First-principles data

a-In₂O₃-Ga₂O₃-SnO₂ (20.7 mol% Ga₂O₃ and 19.8 mol% SnO₂, balance In₂O₃); r²SCAN with HSE06's shift (remark: a learned potential made the glass); refractive index (633 nm) 2.088